First-principles data

| formula | space group | method | remark | result |
|---|---|---|---|---|
| Pt₃Ga₂Bi | Cmcm, no. 63 | DFT-r2SCAN | - | hull distance 55 meV per atom; cohesive energy Ec 4.68 eV atom⁻¹; Fermi-level density of states 0.37 per eV per atom; bare Sommerfeld coefficient 5.16 mJ/(mol K²); density 13.8 g/cm³; formation enthalpy with spin-orbit coupling -0.451 eV atom⁻¹ |
| GeSiC2 | R3m | DFT-r2SCAN | - | lowest zone-center optical phonon frequency (negative if imaginary) 215.8 cm-1; direction-averaged CLTE at 300 K 2.939 10⁻⁶/K; α⊥c(300 K) 2.945 10⁻⁶/K; c-axis coefficient of thermal expansion (CTE) at 300 K 2.928 10⁻⁶/K; Grüneisen coefficient at a temperature of 300 K 0.827; Cp(300 K) 59.44 J/(mol K) |
| BaMgGaSn2 | I-4m2 | DFT-r2SCAN | - | hull distance 64 meV per atom; cohesive energy Ec 3.08 eV atom⁻¹; Fermi-level density of states 0.50 per eV per atom; bare Sommerfeld coefficient 5.85 mJ/(mol K²); density 5.44 g/cm³; formation enthalpy with spin-orbit coupling -0.460 eV atom⁻¹ |
| Fe₃PtSb₈ | P2/m, no. 10 | DFT-r2SCAN | - | hull distance 71 meV per atom; cohesive energy Ec 3.40 eV atom⁻¹; Fermi-level density of states 0.22 per eV per atom; bare Sommerfeld coefficient 6.4 mJ/(mol K²); density 8.52 g/cm³; formation enthalpy with spin-orbit coupling -0.061 eV atom⁻¹ |
| MoCr₂Ge | Ama2, no. 40 | PBEsol+DMFT | - | Sommerfeld coefficient γ 8.736 mJ/(mol K²) |
| amorphous La61Hf34Ta5 oxide | - | r2SCAN+rVV10 | a learned potential made the glass | vibrational contribution to the entropy at 300 K 2.89 k_B per atom; zero-point energy 56.3 meV per atom |
| Ba₈NiAu₂ | C2/m, no. 12 | DFT-r2SCAN | - | hull distance 40 meV per atom; cohesive energy Ec 2.81 eV atom⁻¹; Fermi-level density of states 0.86 per eV per atom; bare Sommerfeld coefficient 22.2 mJ/(mol K²); density 4.85 g/cm³; formation enthalpy with spin-orbit coupling -0.280 eV atom⁻¹ |
| bismuth copper oxyselenide (BiCuOSe) | P4/nmm, no. 129 | DFT-r2SCAN | - | entropy of lattice vibrations at 50 K 25.2 J/(mol K); entropy of lattice vibrations at 100 K 62.4 J/(mol K); entropy of lattice vibrations at 200 K 115.6 J/(mol K); entropy of lattice vibrations at 298 K 151.6 J/(mol K); entropy of lattice vibrations at 600 K 218.4 J/(mol K); entropy of lattice vibrations at 1000 K 268.8 J/(mol K) |
| Ca₂CuN₂ | I4/mmm, no. 139 | DFT-r2SCAN | - | hull distance 31 meV per atom; cohesive energy Ec 4.23 eV atom⁻¹; Fermi-level density of states 0.52 per eV per atom; bare Sommerfeld coefficient 6.20 mJ/(mol K²); density 3.70 g/cm³ |
| LiRhTe2 | P-3m1 | PBEsol+DMFT | - | Sommerfeld coefficient γ 2.572 mJ/(mol K²) |
| Ta₂IrCo₃ | R3̄m, no. 166 | PBEsol+DMFT | - | Sommerfeld coefficient γ 38.412 mJ/(mol K²) |
| CaMg₉Zn₃ | C2/m, no. 12 | DFT-r2SCAN | - | hull distance 8 meV per atom; cohesive energy Ec 1.77 eV atom⁻¹; Fermi-level density of states 0.35 per eV per atom; bare Sommerfeld coefficient 10.7 mJ/(mol K²); density 2.74 g/cm³ |
| NiBiNO | P4/nmm, no. 129 | PBEsol+DMFT | - | Sommerfeld coefficient γ 2.000 mJ/(mol K²) |
| TaNbAs2 | Imm2 | DFT-PBEsol | - | lowest zone-center optical phonon frequency (negative if imaginary) 134.0 cm-1; direction-averaged CLTE at 300 K 6.022 10⁻⁶/K; Grüneisen coefficient at a temperature of 300 K 1.480; Cp(300 K) 92.60 J/(mol K); third-law entropy at 298.15 K 114.56 J/(mol K) |
| VGe | P2₁3, no. 198 | PBEsol+DMFT | - | Sommerfeld coefficient γ 3.298 mJ/(mol K²) |
| Co₇Cu | Fm3̄m, no. 225 | PBEsol+DMFT | - | Sommerfeld coefficient γ 160.32 mJ/(mol K²) |